[r2SCAN meta-GGA] tetragonal H5MgRb3 (space group #140): incompressibility = 14 GPa
[r²SCAN+rVV10] R-3m GeSb2Te4(0001) on I4/mmm Sr2ZnN2(001): ideal work of separation (W_sep) = 0.67 J m-2, shortest nearest-neighbour distance across the interface = 3.34 angstrom
[r2SCAN meta-GGA] monoclinic GaInO4Zn (space group #10), magnesium–nitrogen defect pair (Mg(Zn)–N(O)), an ordered alloy (remark: Mg_Zn–N_O(+5) has rearranged away from the named sites; Mg_Zn–N_O(+5) may not be converged; Mg_Zn–N_O(+4) has rearranged away from the named sites; Mg_Zn–N_O(+4) may not be converged): (4+/5+) thermodynamic transition level above the valence band edge = -0.83 eV
[r2SCAN meta-GGA] KLaPo2 (space group P63/mmc): effective mass of electrons = 0.60 m_e
[r2SCAN meta-GGA] orthorhombic AgAl2Cu2Rh3 (space group #47), -0.8% uniaxial strain along [010]: unit-cell parameter a = 4.153 angstrom, b-axis lattice constant = 4.220 angstrom, lattice parameter c = 6.082 angstrom, density = 9.310 g/cc, average nearest-neighbor distance ⟨d_NN⟩ = 2.555 angstrom, shortest center-to-vertex distance in the Rh coordination polyhedron = 2.523 angstrom
[HSE06 hybrid DFT] sphalerite-type CdTe, tellurium vacancy (V(Te)): metastable (0/+) thermodynamic transition level above the valence band edge = 0.62 eV, metastable (0/+) thermodynamic transition level below the conduction band edge = 0.89 eV
[r2SCAN meta-GGA] tetragonal Fe2Ni9Ti (space group #123): magnetic moment = 0.9 μB per atom
[r²SCAN+rVV10] Na(110) on W2C(111) (ζ-Fe2N structure): separation work = 1.54 J m-2, interfacial work of adhesion (bounded above by 2γ of the metal) = 0.53 J m-2, contact angle = 0 deg, interfacial spacing d = 1.87 angstrom
[r2SCAN meta-GGA] monoclinic Al3PdSc6 (space group #11): average volume of scandium atoms by Bader partitioning = 13.5 Å^3, average volume of palladium atoms by Bader partitioning = 31.1 Å^3, average volume of aluminum atoms by Bader partitioning = 29.7 Å^3
[PET-OMat-S (machine-learned potential)] 1T-Se2V, tellurium replacing selenium (Te(Se)), 1 in 18 (remark: doubtful: it includes the strain energy of another functional's geometry): energy of substitution = 0.5 eV
[r2SCAN meta-GGA] monoclinic Fe6Ir3Rh (space group #11): average Bader charge of Fe = 0.58 e, average Bader charge of Rh = -0.69 e, average Bader charge of Ir = -0.94 e
[r2SCAN meta-GGA] tetragonal PdPt3Sc4 (space group #123): 3d-projected local density of states at the Fermi level per eV per scandium atom = 0.55, 4d-projected local density of states at the Fermi level per eV per palladium atom = 0.22, 5d-projected local density of states at the Fermi level per eV per platinum atom = 0.23
[r2SCAN meta-GGA] monoclinic Cu2MnS4Tl2 (space group #12): volume = 21 Å3/atom
[r2SCAN meta-GGA] MgRhAl3 (space group Pnma): 400–700 nm absorption cross section per volume of a sphere in water in the small-particle limit = 14 μm²/μm³, 700–1350 nm absorption cross section per volume of a sphere in water in the small-particle limit = 3.5 μm²/μm³
[r2SCAN meta-GGA] trigonal Ba3CdO9Pu2 (space group #164): hole effective mass in the ab plane = 17 m_e, c-axis hole mass m_h,c = 12 m_e
[r2SCAN meta-GGA] orthorhombic InNbO4 (space group #30): lowest zone-center optical phonon frequency (negative if imaginary) = 128.1 cm^-1, direction-averaged lattice contribution to the thermal conductivity at 300 K = 8.409 W/m-K, lattice thermal conductivity (κ_xx + κ_yy + κ_zz)/3 at 300 K with one isotope per element = 8.414 W/m-K
[r²SCAN with HSE06 band edges] ilmenite LiNbO3, niobium vacancy (V(Nb)): N_unpaired (q = +3) = 2, N_unpaired (q = +2) = 1, N_unpaired (q = +1) = 0.00, N_unpaired (q = 0) = 1, N_unpaired (q = -2) = 1
[DFT (PBEsol)] tetragonal BiRh4Zn3 (space group #139): incompressibility = 186 GPa
[DFT-LDA] CdAl4Sb4Se (space group R3m), +2.4% uniaxial strain along [11-20]: calculated E_g^dir = 0.665 eV
[r²SCAN shifted to the HSE06 gap] orthorhombic Ag2O4S (space group #70): optical absorption edge at 1 μm⁻¹ (direct transitions only) = 4.10 eV, calculated E_onset − E_g = 1.09 eV, optical absorption edge at 10 μm⁻¹ (direct transitions only) = 6.12 eV, coefficient of direct absorption for 589 nm light = 0.00 per μm, photovoltaic efficiency limit of a 0.5 μm film from direct optical transitions = 0.3 %
[r2SCAN meta-GGA] a-(SiO2)0.62(GeO2)0.29(CaO)0.09 (remark: a learned potential made the glass): static dielectric constant ε_0 = 4.910
[r2SCAN meta-GGA] monoclinic Br2O2Sr2Zn (space group #12), +1% biaxial strain in the (100) plane, other dimensions held: ε(0) = 12
[r²SCAN+rVV10] monoclinic C2CoN2S2 (space group #12): NN C–N separation = 1.17 angstrom, NN C–S separation = 1.64 angstrom, NN Co–N separation = 1.84 angstrom
[BLYP] rhombohedral BaCoLa2 (space group #160): calculated electronic band gap = 0.0 eV